Computed values

We ran PET-MAD on a (11-2)-oriented surface of Hf4CuGe4 [C2/m] and found that its machine learning force field (MLFF) energy of nondissociative H2O adsorption at MLFF-relaxed geometries is -1.12 eV.